Computed values

## BaHfP2 [R-3m]
r2SCAN results
cell volume V (hexagonal axes, 12 atoms): 293.8 Å³

## Ca2ZnO2ClBr [I4mm]
vdW-DF-C09 results
cell volume V: 237.4 Å³
number of formula units Z: 2

## SrIr2Sn2 [P4/nmm]
r2SCAN results
cell volume V (10 atoms): 222.2 Å³

## Fe6BC [Pmc21]
r2SCAN results
cell volume V (16 atoms): 155.7 Å³

## Li2Co3 [P4/nmm]
r2SCAN results
cell volume V (10 atoms): 136.0 Å³

## Ti2CuGe [P4/mmm]
N12 results
cell volume V: 57.44 Å³
number of formula units Z: 1

## RbMgAgTe2 [Cmme]
r2SCAN results
cell volume V (Z = 4): 698.1 Å³

## InPb4Te5 [I4/mmm]
MACE-MPA-0 (machine-learned potential) results
cell volume V (20 atoms): 693.1 Å³

## SiGe [Amm2]
PET-OMat-S (machine-learned potential) results
cell volume V (16 atoms): 351.3 Å³
volume per atom: 21.96 Å³

## NbAl5 [P6322]
optB88-vdW results
cell volume V: 200.7 Å³
number of formula units Z: 2

## HgAu2S2 [C2/c]
r2SCAN+rVV10 results
cell volume V (Z = 4): 508.8 Å³

## SnGe3Se4 [Pm]
PET-OMat-S (machine-learned potential) results
cell volume V: 201.8 Å³
number of formula units Z: 1

## BaPd2Al2 [I4/mmm]
r2SCAN results
cell volume V (10 atoms): 226.7 Å³
volume per atom: 22.67 Å³

## CuMg30VO32 [Pmmm]
r2SCAN+U results
cell volume V (Z = 1): 597.8 Å³
volume per atom: 9.340 Å³

## ZnAl3 [P-6m2]
SCAN results
cell volume V (4 atoms): 63.08 Å³

## orthorhombic BaZn2As2
HSEsol results
cell volume V: 451.2 Å³
number of formula units Z: 4